DFT results

Formula, Space group, Case, Method, Remark, Result
Ag2Ti, P6/mmm, -, PET-OMat-S (machine-learned potential), -, "Hill shear modulus 35.36 GPa; isotropic Young's modulus in the Voigt–Reuss–Hill (VRH) scheme 95.48 GPa; total energy with respect to the P4/nmm structure 125.4 meV/atom; VRH Poisson's ratio 0.350; isotropic aggregate V_P 4.257 km/s; speed of sound (shear waves, polycrystal) 2.044 km/s"
Al8Cu2Ni3Rh3, P4/mmm, -, DFT-r2SCAN, -, mean density of states in a window of roughly ±0.4 eV centred on E_F 0.364 states/eV per atom; Hill shear modulus 84.75 GPa; isotropic Young's modulus in the Voigt–Reuss–Hill (VRH) scheme 219.5 GPa; elastic constant C11 314.8 GPa; elastic constant C12 73.07 GPa; elastic constant C13 148.0 GPa
chalcopyrite LiGaTe2, I-42d, -, "PBEsol, with HSE06's band energies", -, "acoustic phonon contribution to electron resistivity (to the nearest 5%) 5 %; τ_m (electrons) 17 fs; best-axis electron mobility from a full-matrix-element calculation 41 cm²/Vs; magnitude of the Seebeck coefficient at an electron concentration of 10¹⁸ cm⁻³ in that model 470 μV/K; electron density-of-states effective mass (HSE06) 1.41 m_e; basal-plane electron mobility (tetragonal, trigonal or hexagonal crystal) 41 cm²/Vs"
Sc3AsSe6, C2/c, -, r2SCAN+rVV10, -, theoretical direct gap E_g^dir 1.21 eV
Ag4CaLa3, P4/mmm, -, DFT-r2SCAN, -, plasma frequency ω_p 3.94 eV; root-mean-square Fermi velocity 4.45 ×10⁵ m/s; ρ_0λ product 14.8 ×10⁻¹⁶ Ω m²; minimum plasma frequency 3.89 eV; plasma frequency along the direction where it is highest 4.05 eV; ρ × λ (best axis) 13.4 ×10⁻¹⁶ Ω m²
ZrPtSn, F-43m, "temperature: 300, bands: hse06, carriers: holes, doping: 19", phonons at Γ and the response to a field (r2SCAN), -, AMSET input static dielectric constant ε_0 19.7; effective energy of the polar optical phonons 25 meV
AlO4SiTl, Pnma, Pb_{Tl}, r2SCAN with HSE06 band edges, further charges may be stable, (+/0) defect level above the top of the valence band 3.66 eV; (+/0) defect level below the bottom of the conduction band 1.17 eV
MnZnF4, C2/c, -, DFT-HSE06, -, heat of formation -2.64 eV per atom